First-principles data

Task: estimate the r2SCAN result for Sr₂RuIO₆ in P1̄.
Answer: unit cell volume 1278 Å³ and number of atoms in the cell 80